When K6Co3Br14 (space group P3, #143) is calculated with r2SCAN+U+rVV10, the density of states at the Fermi energy is 0.51 per eV per atom. When holes in WMoS4 (space group P-6m2) is calculated with HSE06 with spin–orbit coupling, the Seebeck coefficient α for a doping density of 1e+18/cm³ at 300 K is 445 uV/K, the Seebeck coefficient α for a doping density of 1e+19/cm³ at 300 K is 251 uV/K, the Seebeck coefficient α for a doping density of 1e+20/cm³ at 300 K is 89 uV/K and the Seebeck coefficient α for a doping density of 1e+21/cm³ at 300 K is 29 uV/K. When hole-type charge carriers in lanthanum gallium oxide (space group Pm-3m, #221) is calculated with HSE06 with spin–orbit coupling, the peak relaxation-time-normalized power factor at 300 K is 100 ×10¹⁰ W/(m K² s), the peak relaxation-time-normalized power factor at 600 K is 170 ×10¹⁰ W/(m K² s) and the peak relaxation-time-normalized power factor at 900 K is 200 ×10¹⁰ W/(m K² s). When Cs2PtCl4F2 (space group I4/mmm) is calculated with r2SCAN+rVV10 shifted to the HSE06 gap, the index of refraction at 589 nm for light polarized perpendicular to the c-axis is 1.91 and the refractive index nc at 589 nm is 1.71. When Zr2TiPd (space group P4/mmm, #123) is calculated with r2SCAN meta-GGA, the abs(CQ) for Ti is 27.9 MHz, the highest zero-field quadrupole resonance frequency of the Ti nuclei is 5.99 MHz, the main component Vzz of the EFG tensor at Pd is -9.55 ×10²¹ V/m², the EFG asymmetry parameter η at the Pd site is 0.00, the abs(CQ) for Pd is 152 MHz and the highest zero-field quadrupole resonance frequency of the Pd nuclei is 45.7 MHz. We ran r2SCAN+U on Sr6Ca2Co5Fe3O24 (space group P1, #1) and found that its total magnetic moment per atom is 0.68 μB/atom. We ran r2SCAN+rVV10 on NaPbYO3 (space group P21/m, #11) and found that its dNN(Y–O) is 2.25 Å, its dNN(Pb–O) is 2.27 Å and its dNN(Na–O) is 2.40 Å. We ran r2SCAN+U+rVV10 on RbFe2AuCl8 (space group P-1, #2) and found that its formation energy relative to the convex hull is 77 meV per atom, its ρ_calc is 3.32 g/cm^3 and its formation energy E_f calculated with spin–orbit coupling (SOC) is -1.078 eV/atom. When ZrS (space group P4/nmm) is calculated with r2SCAN meta-GGA, the ρ_calc is 5.68 g/cm^3, the decomposition energy (negative if stable) is 197 meV per atom, the cohesion energy is 5.97 eV/atom and the electronic DOS g(EF) is 0.67 per eV per atom. When V_Co in half-Heusler ZrCoBi (at the allowed chemical potentials that minimize its formation energy) is calculated with r2SCAN with HSE06 band edges, the formation energy at the VBM for charge state +3 is 0.29 eV, the formation energy at the VBM for charge state +1 is -0.14 eV and the formation energy at the VBM for charge state 0 is 1.15 eV. When hole-type charge carriers in reedmergnerite (NaSi3BO8) is calculated with HSE06 with spin–orbit coupling (remark: The holes are so heavy that they may hop rather than move in bands, which the calculation assumes), the Seebeck coefficient α for a doping density of 1e+18/cm³ at 300 K is 742 uV/K, the Seebeck coefficient α for a doping density of 1e+19/cm³ at 300 K is 544 uV/K, the Seebeck coefficient α for a doping density of 1e+20/cm³ at 300 K is 345 uV/K and the Seebeck coefficient α for a doping density of 1e+21/cm³ at 300 K is 144 uV/K. When dizinc titanate (space group C2/m, #12) is calculated with r2SCAN meta-GGA, the G-modulus is 52 GPa and the Young's modulus (Y) is 128 GPa. We ran r2SCAN+rVV10 on Rb2NaGaAs2 (space group Ibam, #72) and found that its main component Vzz of the EFG tensor at As is -14.0 ×10²¹ V/m², its EFG asymmetry parameter η at the As site is 0.22, its abs(CQ) for As is 105 MHz and its highest zero-field quadrupole resonance frequency of the As nuclei is 53.0 MHz. We ran r2SCAN meta-GGA on Ga2TiO5 (space group Pnma) and found that its ΔEf is -2.44 eV/atom. We ran PET-OMat-S (machine-learned potential) on Sc3YN2 (space group P63/mmc, #194) and found that its lowest optical phonon frequency at Γ (imaginary shown as negative) is 24.23 cm⁻¹. When vanadium monotelluride (space group P4/nmm, #129) (600 K) is calculated with r2SCAN+rVV10, the κL,a is 5.8 W/m·K, the κph ∥ b is 5.8 W/m·K and the lattice thermal conductivity along the c axis is 0.98 W/m·K. When C22H34CoN2O20Zn (space group P-1, #2) is calculated with r2SCAN+U+rVV10, the bulk-to-shear modulus ratio is 2.47, the speed of longitudinal sound waves is 4.97 km/s, the transverse acoustic velocity is 2.55 km/s, the Debye velocity is 2.86 km/s, the Debye temperature θD is 414 K and the κph,min is 1.3 W/m·K. We ran r2SCAN+rVV10 on C19H12ClF3O3 (space group P-1, #2) and found that its mean atoms-in-molecules (AIM) charge on C is 0.21 e, its mean atoms-in-molecules (AIM) charge on O is -1.18 e, its mean atoms-in-molecules (AIM) charge on Cl is -0.25 e and its mean atoms-in-molecules (AIM) charge on F is -0.68 e. We ran r2SCAN meta-GGA on BeZn2Se3 (space group P3m1, #156) and found that its volume per atom is 20.9 A^3/atom. We ran r2SCAN meta-GGA on SrAg4Au2 (space group Cmmm, #65) and found that its G-modulus is 24.5 GPa, its Young's modulus (Y) is 66.8 GPa, its ν is 0.36, its ρ_calc is 10.3 g/cm^3, its bulk modulus is 77.8 GPa and its elastic anisotropy (universal index) is 0.64. We ran PBE0 on Al_Mg-F_O in magnesium monoxide (space group Fm-3m, #225) and found that its binding energy of the complex (> 0 is attractive) for (Al_Mg–F_O)^•• from Al_Mg^• + F_O^• is -0.58 eV. When Rb2Se2 (space group P-62m, #189) is calculated with r2SCAN+rVV10, the average on-site harmonic force constant for rubidium is 32 N/m and the average on-site harmonic force constant for selenium is 78 N/m. When MgNi2TeO6 (space group P21/c, #14) is calculated with r2SCAN+U, the compression modulus is 146 GPa. We ran r2SCAN with spin–orbit coupling on ZnInGaSe4 (space group I-4, #82) and found that its a-axis Seebeck coefficient αa (undoped, T = 900 K) is -586 uV/K and its undoped thermopower at 900 K with ∇T along c is -587 uV/K.